With r2SCAN, we obtain for BeN$_{4}$Si$_{2}$Zn in I$\bar{4}$ a NLO coefficient d$_{powder}$ of 2.11 pm/V, a largest second-harmonic generation d coefficient for all-parallel polarisations of 2.89 pm/V and a Miller's rule coefficient Δ of 0.045 pm/V.

With r2SCAN, we obtain for HoAgTe2 in P-421m a NLO coefficient d$_{powder}$ of 2.63 pm/V, a largest second-harmonic generation d coefficient for all-parallel polarisations of 3.60 pm/V and a Miller's rule coefficient Δ of 0.004 pm/V.

Calculations on K$_{2}$Se$_{2}$ in P$\bar{6}$2m with r2SCAN yield a NLO coefficient d$_{powder}$ of 0.06 pm/V, a largest second-harmonic generation d coefficient for all-parallel polarisations of 0.09 pm/V and a Miller's rule coefficient Δ of 0.004 pm/V.

With r2SCAN, we obtain for AlF$_{6}$Li$_{3}$ in Pna2$_{1}$ a NLO coefficient d$_{powder}$ of 0.01 pm/V, a largest second-harmonic generation d coefficient for all-parallel polarisations of 0.02 pm/V and a Miller's rule coefficient Δ of 0.012 pm/V.